Simulation summary

With r2SCAN+U, we obtain for Tl2Ni3F8 in C2/m, no. 12 a hole effective mass parallel to the layers of 5.0 m_0, an effective hole mass for density of states calculations of 2.8 m_0, a valence band effective density of states N_v at 300 K of 1.2e+20 per cm³, a spacing between the uppermost valence band and the next one of like spin of 0.30 eV and an energy distance to the opposite-spin VBM of 0.09 eV.